With PET-OMAD-S (machine-learned potential), we obtain for HfTiWSi6 [P2] a lowest optical phonon at the zone centre (negative if imaginary) of 113.6 cm⁻¹.
Calculations on In3GaSb2As6 [P3m1] with r2SCAN yield a lowest optical phonon at the zone centre (negative if imaginary) of 31.76 cm⁻¹.
Calculations on NaAg4Cl5 [I4/mmm] (uniaxially strained by +1.5% along [001], zero transverse strain) with GFN1-xTB (tight binding) yield a lowest optical phonon at the zone centre (negative if imaginary) of 16.16 cm⁻¹.
Calculations on Ti2MoSb [P4/mmm] with PBEsol yield a lowest optical phonon at the zone centre (negative if imaginary) of 133.4 cm⁻¹, a resistivity from phonons at 300 K (in the basal plane) of 40.77 μΩ cm, a resistivity from phonons at 300 K (along c) of 27.69 μΩ cm, an electron-phonon coupling constant λ of 0.512 and an electrons' mean free path at 300 K of 3.517 nm.
With r2SCAN, we obtain for Ba2InPO6 [Fm-3m] (on the lattice of Ba2InSbO6) a lowest optical phonon at the zone centre (negative if imaginary) of -245.6 cm⁻¹.
Calculations on InAl4NAs4 [R3m] (in the unit cell of InGa4NAs4) with r2SCAN yield a lowest optical phonon at the zone centre (negative if imaginary) of 46.79 cm⁻¹.
With LDA, we obtain for CBrN [Pmmn] (at 6 GPa) a lowest optical phonon at the zone centre (negative if imaginary) of 104.1 cm⁻¹.
Calculations on BaMgBiF [P4/nmm] (biaxial ε∥ = +1%, (001) plane) with r2SCAN+D3(BJ) yield a lowest optical phonon at the zone centre (negative if imaginary) of 59.96 cm⁻¹, a mean electronic relative permittivity of 7.192 and a long-wavelength refractive index (mean over directions) of 2.682.
Calculations on Pb3Hf2TiO9 [P3m1] with PBEsol yield a lowest optical phonon at the zone centre (negative if imaginary) of 26.64 cm⁻¹, a mean electronic relative permittivity of 6.548, a long-wavelength refractive index (mean over directions) of 2.559 and a birefringence (extraordinary less ordinary index) of -0.077.
With MACE-MPA-0 (machine-learned potential), we obtain for GdCuO2 [P63/mmc] ((0001)-plane biaxial strain: -3%, cell clamped out of plane) a lowest optical phonon at the zone centre (negative if imaginary) of 24.67 cm⁻¹.
With HSE06, we obtain for CdNbNi2 [P4/mmm] a lowest optical phonon at the zone centre (negative if imaginary) of 108.1 cm⁻¹.
With PET-OMat-S (machine-learned potential), we obtain for HfNb5 [Cmmm] a lowest optical phonon at the zone centre (negative if imaginary) of 93.85 cm⁻¹.
With r2SCAN, we obtain for Pb3ZnSeTe3 [Pm] (in the unit cell of Hg3ZnSeTe3) a lowest optical phonon at the zone centre (negative if imaginary) of 26.75 cm⁻¹.
Calculations on CrPt4Au3 [I4/mmm] with MACE-MPA-0 (machine-learned potential) yield a lowest optical phonon at the zone centre (negative if imaginary) of 63.23 cm⁻¹.
With HSE06, we obtain for CuCd2GaSe4 [I-4] (-2.4% biaxial strain in the (110) plane) a lowest optical phonon at the zone centre (negative if imaginary) of 48.13 cm⁻¹.
Calculations on LiF2H [R-3m] with PBEsol yield a lowest optical phonon at the zone centre (negative if imaginary) of 156.1 cm⁻¹, a mean electronic relative permittivity of 1.932, a long-wavelength refractive index (mean over directions) of 1.390 and a birefringence (extraordinary less ordinary index) of 0.100. Measurements on it find a refractive index of 1.319 (at 589 nm, middle principal value).